Calculated properties

tetragonal Zr3Si2 in No. 127; DFT-r2SCAN; shear modulus G 94.7 GPa; modulus of elasticity in tension 231 GPa; Poisson coefficient 0.22; density 5.85 g cm⁻³; B 137 GPa; A^U 0.26; vs observed: density = 5.86 g/cm³ (D5_a tetragonal)